Computed values

Crystal, Functional, Remark, Result
GeF2(101) with a NiTe2(0001) overlayer, r²SCAN+rVV10, this method failed a lab check: work of separation, work per unit area to separate the interface into two free surfaces 0.22 J/m²
Cu3VSe4(110) with a cubic ZnS(110) overlayer, r²SCAN+rVV10, -, work per unit area to separate the interface into two free surfaces 0.76 J/m²; shortest distance across the interface 2.19 Å; potential step due to the interface dipole 0.27 eV
LuN(100) with a NbPd3(001) overlayer, r²SCAN+rVV10, this method failed a lab check: work of separation, work per unit area to separate the interface into two free surfaces 2.14 J/m²
"CsHgF3(100) with a SnO2(110) overlayer, lattice match 2", r²SCAN+rVV10, -, work per unit area to separate the interface into two free surfaces 1.58 J/m²; shortest distance across the interface 2.04 Å; potential step due to the interface dipole 2.05 eV